With HSEsol, we obtain for a (1 0 0) slab of tetragonal Mn$_3$Co$_4$Ga in I4/mmm (d$_{slab}$ = 6.0 Å) (remark: doubtful: it includes the strain energy of another functional's geometry) a surface energy γ of 1.63 J/m2.
Calculations on rhombohedral KMoO$_2$ in R-3m with r2SCAN+U yield a density of 5.03 g/cm3 and a decomposition energy ΔE$_d$ (compound minus competing phases) of 5 meV per atom.
With DFT (r2SCAN), we obtain for tetragonal Nb$_4$Rh$_5$In in P4/mmm a 400–700 nm absorption cross section per volume of a sphere in water in the small-particle limit of 11 μm²/μm³ and a 700–1350 nm absorption cross section per volume of a sphere in water in the small-particle limit of 4.7 μm²/μm³.
With DFT (r2SCAN), we obtain for tetragonal La$_2$PdZn$_7$ in P-4m2 a formation energy from the elements of -0.43 eV atom⁻¹.
Calculations on triclinic NaLuP$_2$S$_6$ in P-1 with DFT (r2SCAN) yield a number of electrons in occupied 5d states per Lu atom of 1.8, a number of electrons in occupied 4f states per Lu atom of 14, a Lu 4f-band center vs. VBM (occupied states) of -4.19 eV, a number of electrons in occupied 3p states per P atom of 2.9, a number of electrons in occupied 3p states per S atom of 4.6 and a S 3p-band center vs. VBM (occupied states) of -2.27 eV.
With r2SCAN+rVV10 with HSE06 band edges, we obtain for a silicon monovacancy (V$_{Si}$) in tetragonal AgCuCdSiTe$_4$ in I-4 (defect formation energy minimized over growth conditions) a formation energy in the +2 charge state with the Fermi level at the valence band maximum of 1.76 eV and a formation energy in the +1 charge state with the Fermi level at the valence band maximum of 2.19 eV.
With DFT (r2SCAN), we obtain for Ag2AuZn5 in I4/mmm a 400–700 nm absorption cross section per volume of a sphere in water in the small-particle limit of 14 μm²/μm³ and a 700–1350 nm absorption cross section per volume of a sphere in water in the small-particle limit of 2.5 μm²/μm³.
Calculations on tetragonal DyPdAuSi$_2$ in I-4m2 with DFT (r2SCAN) yield a B$_0$ of 139 GPa.
Calculations on a mercury-on-copper antisite defect (Hg$_{Cu}$) in orthorhombic Cu$_2$HgSiSe$_4$ in Pmn2$_1$ (defect formation energy minimized over growth conditions) with r2SCAN with HSE06 band edges (remark: further charges may be stable) yield an energy of defect formation with the Fermi level at the gap centre of 0.39 eV.
Calculations on orthorhombic CaZnO$_2$ in Pna2$_1$ with DFT (r2SCAN) yield a rigidity modulus of 20.1 GPa, a modulus of elasticity in tension of 55.9 GPa, a Poisson's ratio ν of 0.39, a density of 4.04 g/cm3, a B of 66.5 GPa and a universal anisotropy factor A$_U$ of 5.4.
With MGGAC, we obtain for monoclinic Hf$_2$TeOH$_2$Br$_2$ in Pm a CBM effective mass of 0.88 m_e.
With r2SCAN+rVV10, we obtain for tetragonal Y$_2$CuSb$_4$ in P-4m2 an Y 4d contribution to N(E$_F$) in states per eV per Y atom of 0.26, a Cu 3d contribution to N(E$_F$) in states per eV per Cu atom of 0.11, a Sb 5s contribution to N(E$_F$) in states per eV per Sb atom of 0.026 and a Sb 5p contribution to N(E$_F$) in states per eV per Sb atom of 0.34.
Calculations on rhombohedral Ga$_3$O$_3$(PO$_4$) in R3m with GW (G₀W₀@r2SCAN) yield a calculated smallest valence-to-conduction band separation at the same k-point of 6.61 eV, a Z(VBM) of 0.80, a Z(CBM) of 0.85, a calculated band gap with SOC of 6.51 eV and a calculated minimum direct band gap with spin-orbit coupling of 6.61 eV.
Calculations on α-Ti$_2$Be$_{17}$ with DFT (r2SCAN) (remark: metallic, and in good metals electrons carry most of the heat) yield a bulk modulus divided by modulus of rigidity of 0.83, a compressional wave velocity of 11.7 km s⁻¹, a transverse sound velocity of 7.96 km s⁻¹, an average sound speed v$_{avg}$ of 8.68 km s⁻¹, a T$_D$ of 1254 K and a κ$_{min}$ of 3.6 W/mK.
Calculations on tetragonal FrNaCdSe$_2$ in I-4m2 with r2SCAN+rVV10 yield a CBM effective mass of 0.20 m_e.
With DFT (r2SCAN), we obtain for orthorhombic YIrGa$_4$ in Pmma a mean imaginary part of the interband dielectric function from 800 to 2500 nm of 24.